{"compound": "GeVMoO6", "space_group": "Pc", "method": "r2SCAN+U", "average spin moment m_s per V site including the moments it induces [μB]": 1, "average spin moment m_s per Mo site including the moments it induces [μB]": 2}
{"compound": "Zr2PtIrSi2", "space_group": "Pmn21", "method": "PET-OMAD-S (machine-learned potential)", "ΔH_f [eV atom⁻¹]": -1.2}
{"compound": "InGaO2", "space_group": "R-3m", "system": "at 600 K", "method": "DFT-r2SCAN", "remark": "metallic, and in good metals electrons carry most of the heat; the lattice part leaves out scattering by electrons, so may be too high", "lattice thermal conductivity along the a axis [W/(m K)]": 9.5, "lattice thermal conductivity along the b axis [W/(m K)]": 9.5, "κ_lat (c axis) [W/(m K)]": 5.6}
{"compound": "La4S3", "space_group": "R-3m", "method": "r2SCAN+rVV10", "net magnetization [μB per atom]": 0.0}
{"compound": "MnIr2B2", "space_group": "P-3m1", "method": "DFT-r2SCAN", "modulus of rigidity [GPa]": 85, "E [GPa]": 225}
{"compound": "NaInAs2O7", "space_group": "C2", "method": "DFT-PBEsol", "min. optical phonon freq. at Γ (imag. as negative) [cm-1]": 60.03, "mean electronic dielectric constant ε_∞": 3.405, "directionally averaged long-wavelength refractive index": 1.845}
{"compound": "Ag5SbSe5", "space_group": "C2/m", "method": "DFT-r2SCAN", "resistivity–mean free path product along the worst axis [×10⁻¹⁶ Ω m²]": 42.4}
{"compound": "MgRuSi4", "space_group": "I4/mcm", "method": "DFT-r2SCAN", "ε_1 at 633 nm": 14, "imaginary relative permittivity (2nk) at 633 nm": 19}
{"compound": "beta-YF3-type gadolinium fluoride", "method": "DFT-r2SCAN", "ω_max [cm-1]": 495, "phonon band centre [cm-1]": 254, "Debye temp. (from avg. phonon frequency) [K]": 487, "largest gap in the phonon spectrum [cm-1]": 0, "ZPE [meV atom⁻¹]": 47.2, "specific heat c_v at 298 K [J/(g K)]": 0.405}
{"compound": "Nb2Se9", "space_group": "P-1", "system": "(10-1) facet", "method": "the study of adsorption in HSE06+D4 (starting from r2SCAN+rVV10's structures)", "ΔE_ads(CO) at the HSE06-D4 level [eV]": -0.30}
{"compound": "1L-PtO2/1L-PtSe2", "method": "HSE06 with r2SCAN's spin-orbit shift", "theoretical energy gap of PtSe2 [eV]": 1.74, "theoretical energy gap of PtO2 [eV]": 3.43}
{"compound": "P21/c Bi2O3(10-1) on I-42m Ag2ZnSnS4(001)", "method": "r2SCAN+rVV10", "interface separation energy [J m⁻²]": 0.551, "minimum distance across the interface d_min [Å]": 2.22, "interface dipole Δ [eV]": -0.925}